Computed values

Formula	Symmetry	Functional	Unit cell volume (12 atoms) [Å³]
MoSeTe	No. 6	PBE+D3(BJ)	270.0